When orthorhombic C2H3Cl3GaN [Pnma] is calculated with HSE06 hybrid DFT, the calculated electronic band gap is 6.52 eV.
We ran r2SCAN meta-GGA on RhPt2 [Cmcm] and found that its magnitude of the Rh spin magnetic moment with spin-orbit coupling is 0.77 μB, its magnitude of the Pt spin magnetic moment with spin-orbit coupling is 0.31 μB and its total spin magnetization with SOC is 1.33 μB per formula unit.
When tetragonal Cs2Mg2PAs [P4mm] is calculated with DFT (PBEsol), the min. optical phonon freq. at Γ (imag. as negative) is 58.32 1/cm.
When a substitutional chlorine impurity at the oxygen site (Cl_{O}) in cristobalite-type boron orthophosphate (in the growth that favours it most) is calculated with r2SCAN with HSE06 band edges, the E_form at the VBM (q = +1) is -2.09 eV, the E_form at the VBM (q = 0) is 3.80 eV and the E_form at the VBM (q = -1) is 9.07 eV.
When the PtAs2 (100) (Pa-3)/Mg3NF3 (100) (Pm-3m) interface is calculated with r2SCAN+rVV10, the work per unit area to separate the interface into two free surfaces is 0.69 J/m², the closest atomic contact across the interface is 2.00 Å and the interfacial dipole energy is 2.33 eV.
We ran r2SCAN meta-GGA on monoclinic SrCdB2O5 [C2/c] and found that its electronic part of the relative permittivity (εel) is 3.10, its ε_ion is 5.79, its refr. index is 1.76, its linear birefringence is 0.039, its below-gap reflectance is 0.076 and its electronic polarizability αe is 10.5 Å³ per formula unit.
We ran r2SCAN meta-GGA on tetragonal Cu2HgCl4 [P-42m] and found that its E above hull is 69 meV atom⁻¹, its E_coh is 2.56 eV atom⁻¹, its D_calc is 4.62 g/cm3 and its spin-orbit-corrected formation energy per atom is -0.640 eV atom⁻¹.
We ran r2SCAN+rVV10 on Tm2MgSe4 spinel and found that its a-axis lattice thermal conductivity at 300 K (r2SCAN, phonon BTE) is 5.44 W/m-K, its lattice contribution to the thermal conductivity along b at 300 K (Boltzmann transport, r2SCAN meta-GGA) is 5.44 W/m-K, its c-axis lattice thermal conductivity at 300 K from the Boltzmann transport equation with r2SCAN is 5.44 W/m-K, its mean free path above which phonons carry half of the heat at 300 K (Boltzmann transport, r²SCAN) is 136.4 nm, its isotopically pure average lattice thermal conductivity at 300 K (r2SCAN, BTE) is 5.50 W/m-K and its r2SCAN BTE 4ph share of heat-carrying phonon scattering at T = 300 K is 10.8 %.